## neodymium metaborate [No. 15], holes
DFT-HSE06 results
300 K Seebeck coefficient when doped to 1e+18 carriers per cubic centimeter: 656 μV/K
300 K Seebeck coefficient when doped to 1e+19 carriers per cubic centimeter: 458 μV/K
300 K Seebeck coefficient when doped to 1e+20 carriers per cubic centimeter: 264 μV/K
300 K Seebeck coefficient when doped to 1e+21 carriers per cubic centimeter: 102 μV/K